First-principles data

We ran r2SCAN+U on Rh2UO6 (space group P-31m) and found that its crystal density is 8.55 g/cm³ and its formation energy with respect to competing phases is 49 meV/atom.

We ran DFT-r2SCAN on lithium aluminium chloride (LiAlCl4) (space group I-4) and found that its crystal density is 1.82 g/cm³, its formation energy with respect to competing phases is -30 meV/atom and its cohesion energy is 3.63 eV/atom.

We ran r2SCAN+rVV10 on I2MnNi2 (space group P-3m1) and found that its crystal density is 6.57 g/cm³, its formation energy with respect to competing phases is 493 meV/atom and its cohesion energy is 3.23 eV/atom.

We ran DFT-r2SCAN on CoPt (space group P6_3/mmc) and found that its crystal density is 15.71 g/cm³, its cohesion energy is 5.24 eV/atom and its density of states at the Fermi level is 0.961 per eV per atom. Measurements on CoPt (P4/mmm) find a density of 15.5 g/cm³ (permanent magnet grade).

When vanadium dioxide fluoride (VO2F) (space group Pc) is calculated with DFT-r2SCAN, the crystal density is 3.30 g/cm³, the formation energy with respect to competing phases is -2 meV/atom and the cohesion energy is 5.44 eV/atom.

We ran DFT-r2SCAN on RaGaBO4 (space group I-4) and found that its crystal density is 5.98 g/cm³ and its cohesion energy is 5.68 eV/atom.

We ran DFT-r2SCAN on CaPt5Sb (space group R-3m) and found that its crystal density is 14.77 g/cm³, its formation energy with respect to competing phases is 55 meV/atom, its cohesion energy is 5.28 eV/atom and its density of states at the Fermi level is 0.70 per eV per atom.

We ran DFT-r2SCAN on Ge3Ni2SiY3 (space group Fdd2) and found that its crystal density is 6.11 g/cm³, its formation energy with respect to competing phases is 53 meV/atom, its cohesion energy is 5.04 eV/atom and its density of states at the Fermi level is 0.60 per eV per atom.

We ran DFT-r2SCAN on silver(I) cyanide (AgCN) (space group R3m) and found that its crystal density is 4.07 g/cm³, its formation energy with respect to competing phases is 475 meV/atom and its cohesion energy is 4.62 eV/atom. As measured, it has a density of 3.95 g/cm³ (given as specific gravity).

We ran DFT-r2SCAN on phase III nitrate of potash and found that its crystal density is 2.22 g/cm³, its formation energy with respect to competing phases is -142 meV/atom and its cohesion energy is 3.89 eV/atom. As measured, KNO3 (Pnma) has a cohesive energy of 1804.1 kJ/mol (298 K). As measured, KNO3 (α, orthorhombic, G0_2, Pnma) has a density of 2.109 g/cm³.

We ran r2SCAN+rVV10 on BiCl6SrTl (space group Imm2) and found that its crystal density is 4.63 g/cm³ and its cohesion energy is 3.38 eV/atom.

When Li2CuMn3O8 (space group C2/m) is calculated with DFT-PBE, the crystal density is 4.35 g/cm³, the formation energy with respect to competing phases is 12 meV/atom and the cohesion energy is 4.77 eV/atom.